At the DFT (r2SCAN) level, the (100) surface of cubic Zr₃Ta₃N (#227) (top layer half a plane of Ta₂N₂, then 2 Ta) shows a work function φ of 3.5 eV. According to r2SCAN+rVV10, a film of Pm3̄m TbZn(110) on Fm3̄m TiN(100) has a work of separation W_sep of 2.00 J/m2, a shortest nearest-neighbor distance across the interface of 2.19 Å and a contact potential difference Φ(TbZn) − Φ(TiN) of 0.830 eV. At the r2SCAN+rVV10 with HSE06 band edges level, P-3m1 La2O2Se(0001) on C2/c ZnSiO3(100) shows a valence-band offset (La₂O₂Se minus ZnSiO₃) of 2.75 eV and a conduction-band offset (La₂O₂Se minus ZnSiO₃) of 0.46 eV. According to DFT (r2SCAN), CuCrS2 (P3m1) has an energy above the hull (EAH) of 37 meV atom⁻¹, a cohesive energy of 4.06 eV atom⁻¹ and a crystallographic density D_x of 4.56 g/cc. According to hybrid DFT (HSE06), Cs4Tc6S13 (C2/c) has a calculated band gap E_g of 1.7 eV. According to EAM (force field), Ti2CoAl8 (P4/mmm) has an incompressibility of 67 GPa. At the r2SCAN+rVV10 level, tetragonal Cs₂Hg₂GeI₄ (#139) shows an electric field gradient V_zz at Cs of 2.97 ×10²¹ V/m², an EFG asymmetry parameter η at the Cs site of 0.00, a magnitude of e²qQ/h at the Cs site of 0.246 MHz, a highest Cs NQR frequency of 0.053 MHz, an electric field gradient V_zz at Ge of -4.34 ×10²¹ V/m² and an EFG asymmetry parameter η at the Ge site of 0.00. According to r2SCAN+rVV10, orthorhombic Ga₄Te₃ (#58) has a Pugh ratio (K/G) of 1.36, a longitudinal wave speed c_L of 3.41 km/s, a transverse sound velocity of 2.08 km/s, an average sound velocity of 2.29 km/s, a Debye temperature of 229 K and a κ_ph,min of 0.47 W/(m K).